{"compound": "AgRh2S4", "space_group": "Fd-3m", "method": "r²SCAN", "highest NQR line (S) [MHz]": 0.372}
{"compound": "ScAg2Ga2", "space_group": "R-3m", "method": "r²SCAN", "highest NQR line (Ga) [MHz]": 13.2}